1. MnAl₂PbO₆ (space group R3): GAM (remark: not the ground state) net magnetic moment 3.0 μB/formula unit
2. L10 FePt: DFT (PBE) net magnetic moment 3.21 μB/formula unit